Simulation summary

PBE run on Ba2RuSnO6 in P4/mmm finished: volume of the conventional unit cell (10 atoms) = 140.8 Å³
LDA run on ordered Mg0.25Cd0.75Se0.25Te0.75 in P3m1 finished: volume of the conventional unit cell (8 atoms) = 250.0 Å³
r²SCAN run on Ni6AuAg3InSn in P3m1 finished: volume of the conventional unit cell = 190.6 Å³, number of atoms in the cell = 12, volume per atom = 15.88 Å³
r²SCAN run on Rh4SnSb3 in Pm finished: volume of the conventional unit cell (Z = 1) = 148.1 Å³
r²SCAN run on Sc6CuSn2 in P-62m finished: volume of the conventional unit cell (9 atoms) = 202.0 Å³
optB88-vdW run on Cs4PdPtH4 in Cmmm finished: volume of the conventional unit cell = 531.5 Å³, number of formula units Z = 2
HSE06 run on BaTiOF4 in Pbcm finished: volume of the conventional unit cell (28 atoms) = 400.7 Å³
MACE-MPA-0 (machine-learned potential) run on pyrite iridium dioxide finished: volume of the conventional unit cell (12 atoms) = 122.1 Å³
PET-OMat-S (machine-learned potential) run on KYO2 in R-3m finished: volume of the conventional unit cell (hexagonal axes, Z = 3) = 196.7 Å³
r²SCAN run on Zr2NiN in Cmcm finished: volume of the conventional unit cell (16 atoms) = 231.7 Å³, volume per atom = 14.48 Å³
PET-MAD-S 1.6+D3(BJ) (machine-learned potential) run on t-selenium (remark: doubtful: it relaxed to a cell whose proportions differ from the given one's by over 8%) finished: volume of the conventional unit cell (3 atoms) = 82.85 Å³
r²SCAN run on VCr4GaSi2 in I4/mcm finished: volume of the conventional unit cell (32 atoms) = 429.4 Å³
PBE run on Mg3SiO5 in P4/nmm finished: volume of the conventional unit cell = 193.0 Å³, number of formula units Z = 2
PBE run on Zr2HfO6 in P-3m1 finished: volume of the conventional unit cell = 100.1 Å³, number of formula units Z = 1
r²SCAN+U+rVV10 run on NdNi2SbO6 in P212121 finished: volume of the conventional unit cell (Z = 8) = 937.6 Å³
r²SCAN+rVV10 run on MnLi5 in Cmmm (remark: not the ground state) finished: volume of the conventional unit cell (Z = 2) = 227.5 Å³